DFT results

Sc3GaTe2 in C2/m; r2SCAN; total DOS at the Fermi energy calculated with SOC: 0.20 per eV per atom
FePd12Pt3 in P4/mmm; r2SCAN; total DOS at the Fermi energy calculated with SOC: 1.20 per eV per atom